Computed values

According to DFT-PBEsol, ordered In₀.₂₅Ga₀.₅Al₀.₂₅Sb (space group #82) has a lowest zone-center optical phonon frequency (negative if imaginary) of 47.05 cm-1, a linear CTE α_avg (300 K) of 5.054 ppm/K, a Grüneisen parameter at 300 K of 0.580, a heat capacity at 300 K under constant pressure of 47.44 J/(mol K) and an entropy S at T = 298.15 K of 77.58 J/(mol K). According to DFT (r2SCAN), Ca2Pt4AlSi3 (space group P-4m2) has a hull distance of 0.0 meV/atom, a cohesive energy Ec of 5.50 eV atom⁻¹, a total DOS at the Fermi energy of 0.51 per eV per atom, a Sommerfeld parameter γ from the bare DOS at EF of 11.9 mJ/(mol K²), a density ρ of 9.18 g/cm3 and an energy of formation including the spin-orbit interaction of -1.041 eV atom⁻¹.